With HSE06, we obtain for CuNiO2 (C2/m) a cell volume of 76.88 Å³ and a number of atoms in the cell of 8.

With r2SCAN, we obtain for Ti3SnB4 (P-6m2) a cell volume of 89.20 Å³ and a number of atoms in the cell of 8.

Calculations on Cu3Au-type Ag3Au with PBE yield a cell volume (4 atoms) of 71.14 Å³.

With r2SCAN, we obtain for V2C (P-31m) a cell volume of 97.20 Å³ and a number of formula units Z of 3.

With PBEsol, we obtain for TaV3Sn4 (Amm2) a cell volume (16 atoms) of 313.0 Å³.

Calculations on SrMgPt2Sn (I-4m2) with GAM yield a cell volume of 236.5 Å³ and a number of formula units Z of 2.

With r²SCANh, we obtain for BaFe2Se3 (Pnma) a cell volume of 616.8 Å³ and a number of formula units Z of 4.

Calculations on WMo2Pt (P4/mmm) with r2SCAN yield a cell volume of 61.79 Å³ and a number of formula units Z of 1.

Calculations on UCoGa5 (P4/mmm) with LDA yield a cell volume of 112.0 Å³ and a number of formula units Z of 1.

Calculations on Sn2Si4C5Ge (Cm) with LDA yield a cell volume (Z = 2) of 312.3 Å³.

With PET-OMat-S (machine-learned potential), we obtain for Hf3Nb3C2N4 (Cm) a cell volume (Z = 2) of 277.5 Å³.

Calculations on Hg4Zn6Te5SSe4 (Pm) with Stillinger-Weber (force field) yield a cell volume of 540.2 Å³, a number of formula units Z of 1 and a volume per atom of 27.01 Å³.

Calculations on MgPb3S4 (C2/m) with PET-OMAD-S (machine-learned potential) yield a cell volume (16 atoms) of 378.4 Å³ and a volume per atom of 23.65 Å³.

With PET-OMAD-S (machine-learned potential), we obtain for orthorhombic tridymite (SiO2) (C222_1) a cell volume (24 atoms) of 368.1 Å³.

With PET-OMat-S (machine-learned potential), we obtain for Li2TaNbO6 (R3) a cell volume (hexagonal axes) of 328.0 Å³, a number of formula units Z of 3 and a volume per atom of 10.93 Å³.

Calculations on Tc3C (R-3m) with r2SCAN yield a cell volume (hexagonal axes, Z = 6) of 291.1 Å³.